DFT results

[DFT (r2SCAN)] YAgGe in F-43m: F_vib including zero-point energy at 50 K = 24 meV atom⁻¹, F_vib including zero-point energy at 100 K = 19 meV atom⁻¹, F_vib including zero-point energy at 200 K = -5 meV atom⁻¹, F_vib including zero-point energy at 298 K = -39 meV atom⁻¹, F_vib including zero-point energy at 600 K = -190 meV atom⁻¹, F_vib including zero-point energy at 1000 K = -450 meV atom⁻¹